Simulation summary

With PBE, we obtain for GaAuMg (P-62m) a volume of the unit cell (9 atoms) of 165.2 Å³.